Computed values

r2SCAN+U shifted to the HSE06 gap run on Ba2MnB6O12 [R-3] finished: no(589 nm) = 1.73, index of refraction along c at a wavelength of 589 nm = 1.64
DFT-r2SCAN run on Y5Sn13 [Immm] finished: mean net atomic charge of Y from Bader analysis = 1.54 e, mean net atomic charge of Sn from Bader analysis = -0.59 e
r2SCAN+rVV10 run on Ti2CoNi2Si4 [P3m1] finished: V/N = 13.7 Å³/atom
DFT-r2SCAN run on MgPdCuAu [#47] finished: shear modulus = 56.5 GPa, E = 148 GPa, negative ratio of transverse to axial strain = 0.31, density = 10.9 g cm⁻³, bulk modulus of elasticity = 133 GPa, universal anisotropy index A^U = 0.62
DFT-r2SCAN run on EuReH9 [#194] finished: net magnetization = 0.85 T
r2SCAN+U run on Na6Mn3Si2O10 [#1] finished: net spin moment = 0.24 Bohr magnetons per atom
DFT-r2SCAN run on Sr3Pd3Zn [#63], (010) slab, top layer 2 Sr, then Pd finished: scalar surface stress ½ Tr f (positive if tensile) = 1.2 N/m
DFT-r2SCAN run on SrNi5Sn2 [#71] finished: bulk resistivity times mean free path along the axis where the product is largest = 16.1 ×10⁻¹⁶ Ω m²
DFT-r2SCAN run on NiPd4Ag [#123] finished: bare Drude plasma energy = 6.03 eV, smallest principal value of unscreened ħω_p = 5.24 eV, plasmonic FOM (−Re ε/Im ε) at 633 nm = 0.71, solar energy absorption of an opaque layer = 29 %, T_lum (film thickness 10 nm) = 25 %, spectral extent of optical hyperbolicity = 0.00 eV
DFT-PBEsol run on B2CSe [#122] finished: lowest zone-center optical phonon frequency (negative if imaginary) = 239.6 cm^-1
DFT-HSE06 run on Cu2SiSe3 [#9] finished: calculated E_gap = 1.52 eV
OFR2 run on Na3Ca2BiO6 [#70], (001) slab, 5.0 Å thick finished: CBM depth below vacuum = 2.09 eV
DFT-r2SCAN run on AgCuSc2O4 [#187], T = 300 K finished: median mean free path of heat carriers = 62 nm, v_median of heat-carrying phonons = 3.8 km s⁻¹, median τ of heat-carrying phonons = 19 ps
r2SCAN+rVV10 run on Sn5TeS4 [#12] finished: interband part of Im ε(ω) at a photon energy of 0.5 eV = 10, interband part of Im ε(ω) at a photon energy of 0.75 eV = 11, interband part of Im ε(ω) at a photon energy of 1 eV = 15, interband part of Im ε(ω) at a photon energy of 1.25 eV = 21, interband part of Im ε(ω) at a photon energy of 1.5 eV = 25, interband part of Im ε(ω) at a photon energy of 2 eV = 36
DFT-HSE06 run on monoclinic ZrO2 [#14], calcium incorporated on the zirconium sublattice adjacent to fluorine incorporated on the oxygen sublattice finished: binding energy Eb (Ca(Zr) (q = -2) + F(O) (q = +1) ⇌ (Ca(Zr)–F(O)) (q = -1), isolated defects minus complex) = 0.87 eV
DFT-r2SCAN run on β-Ga2O3, neutral vacancy on the oxygen sublattice (on the site with bonds of Ga 1.83, Ga 1.94, Ga 1.94 Å), neutral charge state (remark: this method missed its lab check) finished: formation energy relative to ½ O2(g) = 4.88 eV